Simulation summary

formula & symmetry & system & method & result & experiment \\
\hline
tetragonal In$_{3}$NbRh$_{4}$ & I4/mmm, tetragonal & - & ab initio molecular dynamics (r2SCAN, at a learned potential's melting point) & heat of fusion by ab initio dynamics 212.0 kJ/mol; change of volume on melting 10.8 %; volume of the crystal at the calculated melting point, by ab initio dynamics 17.42 Å³ per atom; density of the melt at the calculated melting point, by ab initio dynamics 9.13 g/cm³; mean diffusion coefficient of the melt's atoms at the calculated melting point, by ab initio dynamics 1.3 10⁻⁵ cm²/s; density of states at the Fermi level of the melt at the calculated melting point, by ab initio dynamics 0.63 per eV and atom & - \\
Ta5Mo & Cmmm & at 16 GPa & PBEsol+DMFT & electronic heat capacity coefficient γ 14.802 mJ/(mol K²) & - \\
1T-vanadium diselenide (VSe2) & - & shear strain of +4.5% between the [1$\bar{1}$00] and [11$\bar{2}$0] directions & PBEsol+DMFT & electronic heat capacity coefficient γ 12.330 mJ/(mol K²) & - \\
orthorhombic Ge$_{2}$RuY$_{3}$ & Pnma, orthorhombic & - & r2SCAN & energy above hull 46 meV/atom; cohesive energy 5.21 eV/atom; states at Fermi level 0.58 per eV per atom; unenhanced Sommerfeld coefficient 8.22 mJ/(mol K²); density 6.17 g/cm³ & - \\
monoclinic CoO$_{8}$Os$_{2}$Rb & C2/m, monoclinic & - & r2SCAN+U & energy above hull 116 meV/atom; states at Fermi level 0.35 per eV per atom; unenhanced Sommerfeld coefficient 9.8 mJ/(mol K²); density 5.46 g/cm³; formation energy with spin-orbit coupling -1.269 eV/atom & - \\
Hf10VSnSb4 & I422 & - & r2SCAN & energy above hull 3 meV/atom; cohesive energy 5.59 eV/atom; states at Fermi level 0.64 per eV per atom; unenhanced Sommerfeld coefficient 24.3 mJ/(mol K²); density 11.94 g/cm³; formation energy with spin-orbit coupling -0.480 eV/atom & - \\
monoclinic PtS$_{6}$TiV & Cm, monoclinic & - & PBEsol+DMFT & electronic heat capacity coefficient γ 36.144 mJ/(mol K²) & - \\
Hf2Rh2In & P4/mbm & (100) surface, 7.5 Å film & PBEsol+DMFT & electronic heat capacity coefficient γ 14.460 mJ/(mol K²) & - \\
monoclinic NiO$_{5}$SrY$_{2}$ & P2$_{1}$/c, monoclinic & - & PET-OMat, harmonic, at constant volume, on a structure that the potential relaxed and DFT didn't & harmonic heat capacity at 298 K by a learned potential 188.1 J/(mol K) & - \\
Y8As3PTe4 & R-3m & - & r2SCAN+rVV10 & energy above hull 14 meV/atom; cohesive energy 5.38 eV/atom; states at Fermi level 0.40 per eV per atom; unenhanced Sommerfeld coefficient 15.0 mJ/(mol K²); density 5.81 g/cm³; formation energy with spin-orbit coupling -1.781 eV/atom & - \\
CoAg3Al3 & R3m & - & PBEsol+DMFT & electronic heat capacity coefficient γ 20.321 mJ/(mol K²) & - \\
orthorhombic Sn$_{3}$Sr$_{2}$Zn$_{5}$ & Ibam, orthorhombic & - & r2SCAN & energy above hull 20 meV/atom; cohesive energy 2.46 eV/atom; states at Fermi level 0.27 per eV per atom; unenhanced Sommerfeld coefficient 6.5 mJ/(mol K²); density 6.20 g/cm³; formation energy with spin-orbit coupling -0.389 eV/atom & - \\
rhombohedral CrFeO$_{3}$ & R$\bar{3}$, rhombohedral & - & r2SCAN+U & isochoric heat capacity (50 K) 6.0 J/(mol K); isochoric heat capacity (100 K) 27.0 J/(mol K); isochoric heat capacity (200 K) 68.5 J/(mol K); isochoric heat capacity (298 K) 92.0 J/(mol K); isochoric heat capacity (600 K) 115.0 J/(mol K); isochoric heat capacity (1000 K) 121.0 J/(mol K) & - \\
orthorhombic Ag$_{4}$La$_{3}$Zn$_{4}$ & Immm, orthorhombic & - & r2SCAN & energy above hull 38 meV/atom; cohesive energy 2.95 eV/atom; states at Fermi level 0.79 per eV per atom; unenhanced Sommerfeld coefficient 20.5 mJ/(mol K²); density 7.41 g/cm³ & - \\
orthorhombic neodymium orthoferrite (NdFeO3) & - & - & a learned potential, harmonic, at constant volume, without any electrons' part, on a structure that the potential relaxed and DFT didn't & harmonic heat capacity at 298 K by a learned potential 100.0 J/(mol K) & - \\
Sr2Rh2As & C2/c & - & r2SCAN & energy above hull 64 meV/atom; cohesive energy 4.17 eV/atom; states at Fermi level 0.15 per eV per atom; unenhanced Sommerfeld coefficient 1.75 mJ/(mol K²); density 6.69 g/cm³ & - \\
tetragonal Al$_{2}$GeY$_{5}$ & I4/mcm, tetragonal & - & r2SCAN & energy above hull 48 meV/atom; cohesive energy 4.47 eV/atom; states at Fermi level 0.67 per eV per atom; unenhanced Sommerfeld coefficient 12.72 mJ/(mol K²); density 4.54 g/cm³ & - \\
orthorhombic B$_{2}$FeMo & Amm2, orthorhombic & - & r2SCAN & energy above hull 50 meV/atom; cohesive energy 6.01 eV/atom; states at Fermi level 0.40 per eV per atom; unenhanced Sommerfeld coefficient 3.76 mJ/(mol K²); density 7.68 g/cm³ & - \\
tetragonal Co$_{3}$Ni & P4/mmm, tetragonal & - & PBEsol+DMFT & electronic heat capacity coefficient γ 52.80 mJ/(mol K²) & - \\
cooperite (platinum monosulfide) (PtS) & - & - & r2SCAN & mean linear thermal expansion coefficient at 300 K 3.903 10⁻⁶/K; mean Grüneisen parameter at 300 K 0.831; heat capacity at constant pressure at 300 K 43.32 J/(mol K); entropy at 298.15 K 55.94 J/(mol K) & heat capacity 10.37 cal/(mol K) (298 K), standard entropy 55.1 J/(mol K) (298 K) \\
hexagonal Co$_{12}$Dy$_{2}$P$_{7}$ & P$\bar{6}$, hexagonal & - & r2SCAN & energy above hull 0.0 meV/atom; states at Fermi level 0.32 per eV per atom; unenhanced Sommerfeld coefficient 15.8 mJ/(mol K²); density 8.34 g/cm³; net moment without 4f moments 9.13 μB per formula unit & - \\
ScCr2Ga4 & I4/mmm & - & PBEsol+DMFT & electronic heat capacity coefficient γ 19.138 mJ/(mol K²) & - \\
rhombohedral Al$_{15}$La$_{2}$Mg$_{2}$ & R$\bar{3}$m, rhombohedral & - & r2SCAN & energy above hull 6 meV/atom; cohesive energy 3.63 eV/atom; states at Fermi level 0.47 per eV per atom; unenhanced Sommerfeld coefficient 21.1 mJ/(mol K²); density 3.38 g/cm³ & - \\
tetragonal CHf$_{2}$InTi & P4/mmm, tetragonal & - & PBEsol+DMFT & electronic heat capacity coefficient γ 10.430 mJ/(mol K²) & - \\
orthorhombic B$_{4}$Mo$_{3}$Ti & Amm2, orthorhombic & - & r2SCAN & energy above hull 5 meV/atom; cohesive energy 6.48 eV/atom; states at Fermi level 0.45 per eV per atom; unenhanced Sommerfeld coefficient 8.56 mJ/(mol K²); density 7.67 g/cm³ & - \\
rhombohedral Be$_{3}$Co$_{5}$GeSi & R3m, rhombohedral & - & r2SCAN, harmonic & vibrational entropy at 298 K by r2SCAN 189 J/(mol K); highest phonon at Γ without the LO shift by r2SCAN 511 cm⁻¹; most imaginary phonon (negative, or 0 if there is none) by r2SCAN 0 cm⁻¹; lowest optical phonon at Γ (negative if imaginary) by r2SCAN 83 cm⁻¹; mean phonon frequency by r2SCAN 317 cm⁻¹; zero-point energy by r2SCAN 59.0 meV per atom & - \\
NiV(BO3)2 & P-1 & - & r2SCAN+U & vibrational entropy (50 K) 3 J/(mol K); vibrational entropy (100 K) 19 J/(mol K); vibrational entropy (200 K) 72 J/(mol K); vibrational entropy (298 K) 125 J/(mol K); vibrational entropy (600 K) 253 J/(mol K); vibrational entropy (1000 K) 367 J/(mol K) & - \\
orthorhombic Co$_{3}$GaNi$_{2}$ & Cmmm, orthorhombic & - & PBEsol+DMFT & electronic heat capacity coefficient γ 85.32 mJ/(mol K²) & - \\
Pt5Cu2 & C2/c & - & r2SCAN & energy above hull 78 meV/atom; cohesive energy 5.24 eV/atom; states at Fermi level 0.91 per eV per atom; unenhanced Sommerfeld coefficient 15.05 mJ/(mol K²); density 18.18 g/cm³; formation energy with spin-orbit coupling -0.063 eV/atom & - \\
PdNi4Cu4 & I4/mmm & (001) surface, 7.1 Å film & PBEsol+DMFT & electronic heat capacity coefficient γ 223.74 mJ/(mol K²) & - \\
Zr3Ag4 & I4/mmm & - & r2SCAN & energy above hull 9 meV/atom; cohesive energy 4.17 eV/atom; states at Fermi level 0.41 per eV per atom; unenhanced Sommerfeld coefficient 6.79 mJ/(mol K²); density 8.57 g/cm³ & - \\
tetragonal RhTa$_{4}$ & I4/m, tetragonal & - & r2SCAN & energy above hull 45 meV/atom; cohesive energy 7.70 eV/atom; states at Fermi level 0.64 per eV per atom; unenhanced Sommerfeld coefficient 7.60 mJ/(mol K²); density 16.08 g/cm³; formation energy with spin-orbit coupling -0.253 eV/atom & - \\